{"compound": "K2ThS3", "space_group": "C2/m", "method": "AMSET without the carriers' screening of phonons (r2SCAN's bands fitted to HSE06's, with spin-orbit coupling)", "polar optical phonon (POP) fraction of intrinsic electron scattering at 600 K [%]": 98, "n-type power factor anisotropy at 600 K (AMSET, best-axis peak over worst-axis value at the same doping)": 1.3, "peak n-type thermoelectric power factor S²σ at 600 K along the most favorable axis, from AMSET [μW/(cm K²)]": 4.1, "electrical conductivity σ calculated with AMSET for 10¹⁹ cm⁻³ electron doping at 600 K [S/cm]": 5, "AMSET carrier mobility at an n-type doping level of 10¹⁹ cm⁻³ and T = 600 K [cm² V⁻¹ s⁻¹]": 3}
{"compound": "CdAlBiTe", "space_group": "R3m", "system": "temperature: 600, bands: hse06, carriers: electrons, doping: 19", "method": "AMSET without the carriers' screening of phonons (r2SCAN's bands fitted to HSE06's, without spin-orbit coupling)", "polar optical phonon (POP) fraction of intrinsic electron scattering at 600 K [%]": 92, "electron POP scattering rate at 600 K (undoped crystal) [per ps]": 15.0, "S (AMSET, n_e = 10¹⁹ cm⁻³, T = 600 K) [uV/K]": -75}
{"compound": "PS2", "space_group": "P2_1", "method": "AMSET without the carriers' screening of phonons (r2SCAN's bands fitted to HSE06's, with spin-orbit coupling)", "polar optical phonon (POP) fraction of intrinsic electron scattering at 600 K [%]": 88, "n-type power factor anisotropy at 600 K (AMSET, best-axis peak over worst-axis value at the same doping)": 22.6, "peak n-type thermoelectric power factor S²σ at 600 K along the most favorable axis, from AMSET [μW/(cm K²)]": 24.8, "electrical conductivity σ calculated with AMSET for 10¹⁹ cm⁻³ electron doping at 600 K [S/cm]": 13, "AMSET carrier mobility at an n-type doping level of 10¹⁹ cm⁻³ and T = 600 K [cm² V⁻¹ s⁻¹]": 8}